Computed values

Compound	Symmetry	Theory	Excess of the least direct gap over the band gap by G0W0 from r2SCAN [eV]
spinel N4Sn3	Fd-3m, no. 227	G0W0@r²SCAN	0.00